Computed values

r²SCAN with HSE06 band edges predicts that a vacancy on the S sublattice in ZnAl2S4 (Fd-3m) (remark: further charges may be stable) has a FWHM at 300 K of the luminescence from hole capture by a centre of charge 0 of 0.62 eV.

r²SCAN+rVV10 with HSE06 band edges predicts that a vacancy on the Cd sublattice in RbCdCl3 (Pnma) has an emission linewidth at 300 K for electron capture by the -1 charge state of 0.69 eV.